Simulation summary

r2SCAN+rVV10 gives the lead mercury sulfide PbHgS [Cmme] a density of 9.24 g/cm³, an energy above competing phases of 51 meV/atom, a cohesive energy of 2.70 eV/atom and a states at Fermi level of 0.09 per eV per atom.
r2SCAN+rVV10 gives InSb3S6 [C2/m] a density of 4.65 g/cm³, an energy above competing phases of 81 meV/atom and a cohesive energy of 3.31 eV/atom.